{"compound": "titanium oxide (Ti6O)", "space_group": "P-31c", "system": "(0001)-oriented surface, outermost layer 3 Ti, subsurface 3 Ti", "method": "DFT (r2SCAN)", "WF [eV]": 4.5}
{"compound": "calcium magnesium selenide (CaMg5Se6)", "space_group": "C2/m", "method": "DFT-PBEsol", "aggregate shear-wave velocity VS [km s⁻¹]": 3.118, "Debye temperature ΘD from the average sound velocity [K]": 372.4}
{"compound": "AsTeCl", "space_group": "P3m1", "system": "at T = 300 K", "method": "r2SCAN+rVV10", "phonon frequency below which 50% of the heat is carried for a grain size of 100 nm [cm^-1]": 53, "phonon frequency below which 90% of the heat is carried for a grain size of 100 nm [cm^-1]": 135}
{"compound": "cesium iron fluoride (CsFeF3)", "space_group": "C2/c", "method": "r2SCAN+U", "net magnetization [Bohr magnetons per atom]": 0.3, "measured": "CsFeF3 (6H hexagonal perovskite, P63/mmc): saturation moment per atom = 0.262 μB (4.2 K)"}
{"compound": "praseodymium zinc phosphide (PrZn2P2)", "space_group": "P-3m1", "method": "r2SCAN with the coupling to phonons", "Sommerfeld coefficient γ (r2SCAN, SOC-corrected where applicable) [mJ/(mol K²)]": 6.05}
{"compound": "nickel gallium chromium oxide (NiGaCrO4)", "space_group": "Imma", "method": "r2SCAN+U", "average QTAIM charge of Ni [e]": 1.32, "average QTAIM charge of Ga [e]": 1.93, "average QTAIM charge of Cr [e]": 1.88, "average QTAIM charge of O [e]": -1.28}
{"compound": "CoIrAl6", "space_group": "P-6m2", "method": "DFT (r2SCAN)", "theoretical band gap [eV]": 0.0}
{"compound": "Rb2TlZrOF5", "space_group": "I4mm", "method": "hybrid DFT (HSE06)", "theoretical smallest direct band-gap energy Eg,dir [eV]": 5.32, "theoretical Eg (with SOC) [eV]": 5.06, "theoretical direct band gap with SOC [eV]": 5.08}